Calculated properties

Compound, Symmetry, Method, Real part of the dielectric function at 633 nm, Imaginary permittivity ε″ at 633 nm
CuSbSe2, R3m, r2SCAN+rVV10, 6.2, 20
OsDyB2, Pnma, r2SCAN meta-GGA, 9.0, 19
CoLa2N3, Immm, r2SCAN meta-GGA, 6.7, 6.1
ordered Hf0.5Zr0.5CuSi2, P4mm, r2SCAN meta-GGA, 1.6, 23